Within r2SCAN+rVV10, N1 Tb3 Te3 (#14) is found to have a mean electron effective mass of 1.10 m_e. B4P3As (I-42m) was studied in GLLB-SC (remark: doubtful), where its mean electron effective mass equals 0.30 m_e. Within DFT-r2SCAN, Bi1 O3 Pb1 Rb1 (#11) is found to have a mean electron effective mass of 0.63 m_e. Br1 O6 Sr1 Tl1 (#149) (at the lattice parameters of SrTlO6I) was studied in MS2, where its mean electron effective mass equals 0.42 m_e. Within rev-vdW-DF2, thorium nitride iodide (#129) is found to have a mean electron effective mass of 0.73 m_e. Within r2SCAN+rVV10, SrCeAs2 (P63/mmc) is found to have a mean electron effective mass of 27.00 m_e. Within DFT-r2SCAN, At1 Ga1 O6 Sr1 (#163) is found to have a mean electron effective mass of 0.71 m_e. YVF6 (Fm-3m) was studied in r2SCAN+U, where its mean electron effective mass equals 5.90 m_e.